crystal	space group	case	method	remark	result
Al16Pd9Sr2	Immm, no. 71	-	DFT (r2SCAN)	-	E_hull 3 meV atom⁻¹; atomization energy per atom 4.37 eV per atom; total density of states (TDOS) at E_F 0.30 per eV per atom; bare electronic specific heat coefficient γ 18.9 mJ/(mol K²); ρ 5.67 g/cm³
CaZn2Al2	I4/mmm	-	DFT (r2SCAN)	-	lattice vibrational entropy at 50 K 11.0 J/(mol K); lattice vibrational entropy at 100 K 46.0 J/(mol K); lattice vibrational entropy at 200 K 109.5 J/(mol K); lattice vibrational entropy at 298 K 154.5 J/(mol K); lattice vibrational entropy at 600 K 238.5 J/(mol K); lattice vibrational entropy at 1000 K 301.5 J/(mol K)
Mg2CoNiAs2	Ibam	-	DFT (r2SCAN)	-	E_hull 65 meV atom⁻¹; atomization energy per atom 3.55 eV per atom; total density of states (TDOS) at E_F 0.47 per eV per atom; bare electronic specific heat coefficient γ 6.66 mJ/(mol K²); ρ 5.67 g/cm³
LaNiAgSi2	P4/nmm	(100) surface, 4.2 Å film	PBEsol+DMFT	-	Sommerfeld coefficient γ 6.550 mJ/(mol K²)
ordered Mg0.5Zn0.5Ni	Fm-3m, no. 225	-	DFT (r2SCAN)	-	E_hull 50 meV atom⁻¹; atomization energy per atom 3.30 eV per atom; total density of states (TDOS) at E_F 0.33 per eV per atom; bare electronic specific heat coefficient γ 1.56 mJ/(mol K²); ρ 6.92 g/cm³
Zn2Pt2Hf	Fddd, no. 70	-	DFT (r2SCAN)	-	E_hull 62 meV atom⁻¹; atomization energy per atom 4.90 eV per atom; total density of states (TDOS) at E_F 0.16 per eV per atom; bare electronic specific heat coefficient γ 1.85 mJ/(mol K²); ρ 14.16 g/cm³; SOC-corrected formation energy -0.750 eV per atom
Sr6YGaB6O18	R-3, no. 148	-	DFT (r2SCAN)	-	constant-volume heat capacity at 50 K 93 J/(mol K); constant-volume heat capacity at 100 K 256 J/(mol K); constant-volume heat capacity at 200 K 438 J/(mol K); constant-volume heat capacity at 298 K 541 J/(mol K); constant-volume heat capacity at 600 K 691 J/(mol K); constant-volume heat capacity at 1000 K 752 J/(mol K)
MgTiPd2	P4/mmm	-	DFT (r2SCAN)	-	E_hull 14 meV atom⁻¹; atomization energy per atom 4.27 eV per atom; total density of states (TDOS) at E_F 0.82 per eV per atom; bare electronic specific heat coefficient γ 7.72 mJ/(mol K²); ρ 7.39 g/cm³
beta-Sn	I41/amd	-	DFT (r2SCAN)	-	specific heat c at T = 300 K 0.219 kJ/(kg K); electronic heat capacity 0.3 J/(mol K)
Ti2Ag3Al3	Pmmm	-	PBEsol+DMFT	-	Sommerfeld coefficient γ 18.040 mJ/(mol K²)
RuB	P-6m2	-	PBEsol+DMFT	-	Sommerfeld coefficient γ 1.378 mJ/(mol K²)
NbSe	P-6m2	-	PBEsol+DMFT	-	Sommerfeld coefficient γ 4.268 mJ/(mol K²)
Y3TiB8	P6/mmm	-	DFT (r2SCAN)	-	directionally averaged linear coefficient of thermal expansion (CTE) at 300 K 6.387 ×10⁻⁶ K⁻¹; Grüneisen coefficient at a temperature of 300 K 1.350; isobaric heat capacity C_p at T = 300 K 211.7 J/(mol K); absolute entropy at 298.15 K 171.2 J/(mol K)
Pt2Y2La	P4/mbm, no. 127	-	DFT (r2SCAN)	-	E_hull 93 meV atom⁻¹; atomization energy per atom 5.73 eV per atom; total density of states (TDOS) at E_F 0.93 per eV per atom; bare electronic specific heat coefficient γ 10.95 mJ/(mol K²); ρ 9.52 g/cm³; SOC-corrected formation energy -1.009 eV per atom
CoTmSi2	Cmcm, no. 63	-	PBEsol+DMFT at 600 K with a fixed double counting	4f levels left out	relative DMFT spectral weight of the magnetic ions at the poorer gap edge (taken as 0 for no gap or a gap set by a wide band) 0.00 %; electronic heat capacity coefficient by DMFT 4.84 mJ/(mol K²)
SrMo2O11Se2	P-1, no. 2	-	r²SCAN+rVV10	-	lattice vibrational entropy at 50 K 29 J/(mol K); lattice vibrational entropy at 100 K 96 J/(mol K); lattice vibrational entropy at 200 K 227 J/(mol K); lattice vibrational entropy at 298 K 336 J/(mol K); lattice vibrational entropy at 600 K 570 J/(mol K); lattice vibrational entropy at 1000 K 760 J/(mol K)
Ni3Sn4 with 4 of 9 Ni atoms replaced by Pd	-	-	DFT (r2SCAN)	-	volume change on formation from the elements -9.68 %; enthalpy of formation -0.357 eV/atom; energy relative to the lowest-energy decomposition products 0.0078 eV/atom
MnZrSi	P-62m, no. 189	-	DFT (r2SCAN)	-	E_hull 10 meV atom⁻¹; atomization energy per atom 5.29 eV per atom; total density of states (TDOS) at E_F 0.40 per eV per atom; bare electronic specific heat coefficient γ 2.82 mJ/(mol K²); ρ 5.92 g/cm³
OsTc5Re3Ge	Pm, no. 6	-	a learned potential, quasi-harmonic to first order, at constant pressure, without any electrons' part, on a structure that the potential relaxed and DFT didn't	-	MLIP-predicted specific heat at constant pressure at 300 K 237 J/(mol K)
ZnAl5V2	Cmmm, no. 65	-	PBEsol+DMFT	-	Sommerfeld coefficient γ 12.784 mJ/(mol K²)
NiCoZr2Sb2	I-42d, no. 122	(110)-oriented surface, 4.3 Å thick film	PBEsol+DMFT	-	Sommerfeld coefficient γ 35.712 mJ/(mol K²)
Y2LaP3	P-3m1, no. 164	-	DFT (r2SCAN)	-	E_hull 16 meV atom⁻¹; atomization energy per atom 5.56 eV per atom; total density of states (TDOS) at E_F 0.06 per eV per atom; bare electronic specific heat coefficient γ 0.84 mJ/(mol K²); ρ 4.62 g/cm³
HfZr14Ta	Amm2	-	DFT (r2SCAN)	-	E_hull 90 meV atom⁻¹; atomization energy per atom 5.79 eV per atom; total density of states (TDOS) at E_F 1.09 per eV per atom; bare electronic specific heat coefficient γ 41.3 mJ/(mol K²); ρ 7.39 g/cm³; SOC-corrected formation energy 0.083 eV per atom
Ga4Pt3RhSr2	P-4m2, no. 115	-	DFT (r2SCAN)	-	E_hull 0.0 meV atom⁻¹; atomization energy per atom 4.66 eV per atom; total density of states (TDOS) at E_F 0.38 per eV per atom; bare electronic specific heat coefficient γ 8.9 mJ/(mol K²); ρ 9.75 g/cm³; SOC-corrected formation energy -0.900 eV per atom
Sr3Pt4As4	Immm	-	DFT (r2SCAN)	-	E_hull 74 meV atom⁻¹; atomization energy per atom 4.58 eV per atom; total density of states (TDOS) at E_F 0.29 per eV per atom; bare electronic specific heat coefficient γ 7.4 mJ/(mol K²); ρ 9.07 g/cm³; SOC-corrected formation energy -0.957 eV per atom
PdRhCo	I4mm, no. 107	-	DFT (r2SCAN)	-	E_hull 37 meV atom⁻¹; atomization energy per atom 4.74 eV per atom; total density of states (TDOS) at E_F 0.63 per eV per atom; bare electronic specific heat coefficient γ 4.44 mJ/(mol K²); ρ 11.03 g/cm³
Cu2KCl4F	P-1, no. 2	-	PET-OMat, harmonic, on a structure that the potential relaxed and DFT didn't	-	MLIP ratio of the top to the bottom of the first phonon gap (1 if gapless) 1.04; MLIP zero-point energy E_ZPE 29.9 meV atom⁻¹; vibrational entropy at 298 K by a learned potential 304.8 J/(mol K)
KMo5O13	P21	-	r²SCAN+U	-	constant-volume heat capacity at 50 K 51 J/(mol K); constant-volume heat capacity at 100 K 144 J/(mol K); constant-volume heat capacity at 200 K 285 J/(mol K); constant-volume heat capacity at 298 K 361 J/(mol K); constant-volume heat capacity at 600 K 439 J/(mol K); constant-volume heat capacity at 1000 K 460 J/(mol K)
Ba2OS	Pmn2_1, no. 31	-	r²SCAN+rVV10	-	constant-volume heat capacity at 50 K 36.4 J/(mol K); constant-volume heat capacity at 100 K 67.2 J/(mol K); constant-volume heat capacity at 200 K 88.8 J/(mol K); constant-volume heat capacity at 298 K 94.4 J/(mol K); constant-volume heat capacity at 600 K 98.4 J/(mol K); constant-volume heat capacity at 1000 K 99.2 J/(mol K)
LiNaTe	Pnma, no. 62	-	r²SCAN+rVV10	-	constant-volume heat capacity at 50 K 25.5 J/(mol K); constant-volume heat capacity at 100 K 47.1 J/(mol K); constant-volume heat capacity at 200 K 64.5 J/(mol K); constant-volume heat capacity at 298 K 69.6 J/(mol K); constant-volume heat capacity at 600 K 73.5 J/(mol K); constant-volume heat capacity at 1000 K 74.4 J/(mol K)
VIrAl2	P4/mmm	-	DFT (r2SCAN)	-	E_hull 119 meV atom⁻¹; atomization energy per atom 5.38 eV per atom; total density of states (TDOS) at E_F 0.62 per eV per atom; bare electronic specific heat coefficient γ 5.88 mJ/(mol K²); ρ 8.72 g/cm³; SOC-corrected formation energy -0.621 eV per atom
Mg3AgS4	Pm-3m, no. 221	-	DFT (r2SCAN)	-	E_hull 23 meV atom⁻¹; atomization energy per atom 3.74 eV per atom; total density of states (TDOS) at E_F 0.14 per eV per atom; bare electronic specific heat coefficient γ 2.64 mJ/(mol K²); ρ 3.61 g/cm³